- AlPSe4 (P222): r2SCAN+rVV10 unit cell volume 339.4 Å³, number of formula units Z 2
- ordered ZnS0.25Se0.75 (I-42m): Stillinger-Weber (force field) unit cell volume 353.4 Å³, number of atoms in the cell 16
- HfZrSn2O6 (R3m): r2SCAN+rVV10 unit cell volume (hexagonal axes) 430.8 Å³, number of formula units Z 3
- Cs4BaI6 (I4/mmm): r²SCAN unit cell volume 1068 Å³, number of formula units Z 2, volume per atom 48.53 Å³